[DFT-r2SCAN] Sr4Nb2O9 (strontium niobium oxide) (space group Immm): avg. Bader charge (Sr) = 1.63 e, avg. Bader charge (Nb) = 2.81 e, avg. Bader charge (O) = -1.35 e
[DFT-r2SCAN] ordered Ca2Mg0.5Zn0.5Ga (space group R-3m): avg. Bader charge (Ca) = 1.28 e, avg. Bader charge (Mg) = 0.07 e, avg. Bader charge (Zn) = -1.17 e, avg. Bader charge (Ga) = -2.00 e
[DFT-r2SCAN] Fe6Ni5Pt (space group Cmmm): avg. Bader charge (Fe) = 0.40 e, avg. Bader charge (Ni) = -0.26 e, avg. Bader charge (Pt) = -1.08 e
[r2SCAN+U+rVV10] CoGa2Cl8 (space group C2/c): avg. Bader charge (Co) = 1.28 e, avg. Bader charge (Ga) = 1.65 e, avg. Bader charge (Cl) = -0.57 e
[DFT-r2SCAN] SrAgAs (space group P63/mmc): avg. Bader charge (Sr) = 1.45 e, avg. Bader charge (Ag) = -0.26 e, avg. Bader charge (As) = -1.19 e
[r2SCAN+U+rVV10] SrMnInCl5 (strontium manganese indium chloride) (space group C2/c): avg. Bader charge (Sr) = 1.63 e, avg. Bader charge (Mn) = 1.42 e, avg. Bader charge (In) = 0.83 e, avg. Bader charge (Cl) = -0.78 e
[DFT-r2SCAN] intermetallic Ni2PdZn3 (space group P4/mmm): avg. Bader charge (Ni) = -0.24 e, avg. Bader charge (Pd) = -0.44 e, avg. Bader charge (Zn) = 0.31 e
[DFT-r2SCAN] CaLaAuSi3 (space group Fmmm): avg. Bader charge (Ca) = 1.43 e, avg. Bader charge (La) = 1.47 e, avg. Bader charge (Au) = -1.50 e, avg. Bader charge (Si) = -0.47 e